Calculated properties

compound & symmetry & system & method & remark & result \\
\hline
tetragonal Rh2Cu & #139 & - & r2SCAN meta-GGA & - & density of states within about 0.2 eV of the Fermi level 1.359 states/eV per atom; mean Fermi velocity 3.311 10⁵ m/s; Drude plasma energy (mean over directions) 6.263 eV; Drude plasma energy (in the basal plane) 6.250 eV; Drude plasma energy (along c) 6.287 eV; resistivity times mean free path, ρλ (mean over directions) 5.303 10⁻¹⁶ Ω m² \\
cubic LaAu4Zn & #216 & lattice fixed to that of LaPt4Zn & r2SCAN meta-GGA & - & density of states within about 0.2 eV of the Fermi level 0.484 states/eV per atom; Drude plasma energy (mean over directions) 3.284 eV; resistivity times mean free path, ρλ (mean over directions) 17.81 10⁻¹⁶ Ω m² \\
Rh5Ge & C2/m & -3% biaxial strain in the (001) plane & DFT (PBEsol) & - & density of states within about 0.2 eV of the Fermi level 1.125 states/eV per atom; energy relative to the unstrained cell 44.09 meV/atom; mean in-plane stress, positive in tension -18.29 GPa \\
PtTe2 & P-3m1 & -1% uniaxial strain along [11-20] & r2SCAN meta-GGA & - & density of states within about 0.2 eV of the Fermi level 0.373 states/eV per atom; mean Fermi velocity 5.058 10⁵ m/s; energy relative to the unstrained cell 0.820 meV/atom; uniaxial stress, positive in tension -1.044 GPa \\
cubic Ba2SrScO6 & #225 & P = 8 GPa & r2SCAN+rVV10 & - & density of states within about 0.2 eV of the Fermi level 1.330 states/eV per atom \\
monoclinic IrCu3 & #12 & +2% (001) biaxial strain & N12 & - & density of states within about 0.2 eV of the Fermi level 0.669 states/eV per atom; mean Fermi velocity 3.791 10⁵ m/s \\
trigonal Mo2Ru3Ni & #156 & (11-20) slab, 5.4 Å thick layer & HSE06 hybrid DFT & - & density of states within about 0.2 eV of the Fermi level 0.693 states/eV per atom \\
monoclinic WPtS3Se & #8 & - & rVV10 & - & density of states within about 0.2 eV of the Fermi level 0.571 states/eV per atom; shear modulus (Hill average) 18.98 GPa; Young's modulus (Hill average) 49.74 GPa; Poisson's ratio (Hill average) 0.310 \\
Hf2CoSi2 & C2/m & +3% biaxial strain in the (001) plane, other dimensions held & DFT (PBEsol) & - & density of states within about 0.2 eV of the Fermi level 0.678 states/eV per atom; energy relative to the unstrained cell 34.07 meV/atom; mean in-plane stress, positive in tension 11.24 GPa \\
Rh2CuSn & P4/mmm & - & r2SCAN+SOC & - & density of states within about 0.2 eV of the Fermi level 0.581 states/eV per atom; mean Fermi velocity 2.869 10⁵ m/s \\
tetragonal MoGaSb & #107 & lattice fixed to that of MoAlSb & HSE06 hybrid DFT & - & density of states within about 0.2 eV of the Fermi level 0.065 states/eV per atom \\
LaZrC2 & R-3m & - & OFR2 & - & density of states within about 0.2 eV of the Fermi level 0.633 states/eV per atom; mean Fermi velocity 4.210 10⁵ m/s \\
BaSrBiF2 & I4mm & (100) surface, 6.2 Å film & DFT (PBEsol) & doubtful & density of states within about 0.2 eV of the Fermi level 0.480 states/eV per atom \\
tetragonal AsSeO & #139 & - & mBEEF & - & density of states within about 0.2 eV of the Fermi level 0.062 states/eV per atom \\
YZnSn2 & - & (100)-oriented film, t ≈ 9 Å, outermost Sn atoms replaced with Si & DFT (PBEsol) & - & density of states within about 0.2 eV of the Fermi level 0.433 states/eV per atom \\
Ti3WIr2 & - & (110)-oriented film, t_film ≈ 9 Å, surface ∥ parent {110}_cubic, outermost Ir → Ni & HSE03 & - & density of states within about 0.2 eV of the Fermi level 0.739 states/eV per atom \\